Computed values

r2SCAN meta-GGA gives Sr₃Ca₄Ag₄ (space group Immm) a bulk modulus of 27 GPa.
r2SCAN meta-GGA predicts that the (011) face of Co₄Ni₃ (space group Immm) (a half layer of Ni termination above Ni and Co) has a tensile surface stress averaged over directions of 0.8 N/m.
r2SCAN meta-GGA gives the (100) surface of HfFeAl (space group Cmcm) a work function of 4.28 eV.
HSE06 hybrid DFT predicts that CaYCuSe3 (space group P21/m) has a calculated least direct gap of 1.44 eV and a calculated band gap with spin-orbit coupling of 1.43 eV.
r²SCAN+U predicts that MnNbO₄ (space group C2/m) (absolute temperature 300 K) has a median speed (heat carriers along the best direction) of 2.7 km/s and a median lifetime (heat carriers along the best direction) of 7.2 ps.
r2SCAN meta-GGA predicts that the (100) face of SrRuNiSi₂ (space group I-4m2) (8.0 Å thick layer) has a density of states within about 0.2 eV of the Fermi level of 0.348 states/eV per atom.
DFT (PBEsol) gives HfTa4 (space group C2/m) a density of 16.37 g/cm³, a mean distance to the nearest neighbour of 2.831 Å, a lattice constant a of 13.71 Å, a lattice constant b of 4.667 Å, a lattice constant c of 2.882 Å and a β of the conventional cell of 97.13 °.
r2SCAN meta-GGA predicts that CeRuSi3 (space group I4mm) has a volume of 17.5 Å³ per atom.
HSE06 hybrid DFT predicts that vacancy-mediated S diffusion on the N sublattice in wurtzite GaN (space group P6₃mc) (q = +2) (remark: The guest and the vacancy have formal charges of one sign, so they may repel, and be kept together only by the definition) has a migration barrier (within the (0 0 1) plane) of 4.32 eV and a top of the highest hop in which the guest moves of 4.17 eV.
N12-SX predicts that the (11-20) face of RbNbCl₆ (space group R-3) (9.4 Å thick layer) has a calculated smallest direct gap of 3.699 eV.
HSE06 hybrid DFT predicts that NiPtIrO₆ (space group P-31c) has a calculated band gap of 0.44 eV.
r²SCAN+U predicts that Sr₂FeNpO₆ (space group P2₁/c) has an elastic constant (C44) of 57.6 GPa, an elastic constant (C55) of 49.6 GPa, an elastic constant (C66) of 44.8 GPa, an elastic constant (C15) of 12.3 GPa, an elastic constant (C25) of 0.7 GPa and an elastic constant (C35) of 5.5 GPa.
r2SCAN meta-GGA gives Ni2CoAl (space group I4/mmm) a mean Bader basin volume (Ni) of 13.4 Å³, a mean Bader basin volume (Co) of 12.7 Å³ and a mean Bader basin volume (Al) of 5.2 Å³.
r2SCAN meta-GGA predicts that HfZr₂Ni₄Ge₄ (space group Immm) has a formation energy of -0.72 eV per atom.
MS-PBEl gives CdAlPS (space group R3m) a hole mass (harmonic mean over directions) of 0.382 m_e.
HSE06 hybrid DFT predicts that Rb₂K₂RuO₄ (space group C2/m) has a calculated band gap of 2.10 eV.
r²SCAN+rVV10 gives Li₃InBr₆ (space group C2/c) a mean Bader charge (Li) of 0.91 e, a mean Bader charge (In) of 1.53 e and a mean Bader charge (Br) of -0.71 e.
r²SCAN+rVV10 predicts that C16H15AgN4O3S (space group P-1) has an electrons per atom (filled shells, N 2p) of 3.1, a band centre from the valence band top (filled shells, N 2p) of -5.59 eV, an electrons per atom (filled shells, H 1s) of 0.7, a band centre from the valence band top (filled shells, H 1s) of -6.33 eV, an electrons per atom (filled shells, S 3p) of 1.3 and a band centre from the valence band top (filled shells, S 3p) of -6.61 eV.
r2SCAN meta-GGA gives Sr₂CaRh₄Sn₃ (space group P-4m2) a shear modulus of 28.0 GPa, a Young's modulus of 75.8 GPa, a Poisson ratio of 0.35, a density of 7.19 g/cm³, a hydrostatic bulk modulus of 86.4 GPa and a universal anisotropy index of 0.41.
r²SCAN+rVV10 gives Cu₃Al(001)/AlN(11-20), lattice match 2 (remark: this method failed a lab check: work of separation) a work of separation of 1.68 J/m².
MACE-MPA-0 (machine-learned potential) predicts that SrAg₂Cu (space group R3m) (remark: without LO-TO splitting) has a highest zone-center phonon frequency of 158 cm⁻¹.
DFT (PBEsol) predicts that Mo2GeSi3 (space group P4mm) has a resistivity times mean free path, ρλ (mean over directions) of 53.79 10⁻¹⁶ Ω m², a resistivity times mean free path, ρλ (in the basal plane) of 61.22 10⁻¹⁶ Ω m², a resistivity times mean free path, ρλ (along c) of 43.28 10⁻¹⁶ Ω m², a Poisson's ratio (Hill average) of 0.163, a longitudinal speed of sound in a polycrystal of 7.975 km/s and a transverse speed of sound in a polycrystal of 5.059 km/s.
r2SCAN meta-GGA predicts that SrCaCd2Sn2 (space group P3m1) (on the lattice of SrCaZn2Sn2) (remark: doubtful: it relaxed to a cell whose proportions differ from the given one's by over 8%) has a density of states within about 0.2 eV of the Fermi level of 0.316 states/eV per atom.
r²SCAN+rVV10 gives SiBr₂F₁₀ (space group P2₁/c) a mean Bader basin volume (Si) of 2.3 Å³, a mean Bader basin volume (Br) of 18.1 Å³ and a mean Bader basin volume (F) of 13.9 Å³.
r²SCAN+U predicts that FeSc(AsO₄)₂ (space group I-4m2) has a mean phonon frequency (Fe) of 189 cm-1, a mean phonon frequency (Sc) of 278 cm-1, a mean phonon frequency (As) of 334 cm-1 and a mean phonon frequency (O) of 463 cm-1.
HSE06+D3(BJ) predicts that ZrNb₃S₈ (space group P-3m1) has a lowest optical phonon at the zone centre (negative if imaginary) of 117.6 cm⁻¹.
r²SCAN+rVV10 gives Y₆AlBi₂ (space group P-62m) (remark: metallic, and in good metals electrons carry most of the heat) a bulk over shear modulus of 1.77, a longitudinal sound speed of 4.11 km/s, a transverse sound speed of 2.34 km/s, a mean sound speed of 2.60 km/s, a Debye temperature of 251 K and a minimum lattice thermal conductivity of 0.52 W/(m K).
r²SCAN+U gives RbU₂O₆ (space group Imma) an electron density of states mass of 23 m_e, an effective density of conduction states at 300 K of 2.7e+21 per cm³, a distance to the next conduction band of its spin of 0.00 eV, a hole density of states mass of 31 m_e, an effective density of valence states at 300 K of 4.4e+21 per cm³ and a distance to the next valence band of its spin of 1.09 eV.
r²SCAN+U+rVV10 gives MnAl₂Cl₈ (space group C2/c) a net magnetic moment of 0.00 μB per atom.
HSE06 hybrid DFT gives Ga on In's site next to Si on In's site in bixbyite In2O3 (space group Ia-3) (remark: shallow levels aren't counted) a highest stable charge of 2 e and a lowest stable charge of 1 e.
DFT-LDA gives LaAg₂Al₂ (space group I4/mmm) a lowest optical phonon at the zone centre (negative if imaginary) of 61.96 cm⁻¹.
r2SCAN meta-GGA gives Zr₈Al (space group I4/mmm) a bulk modulus of 94 GPa.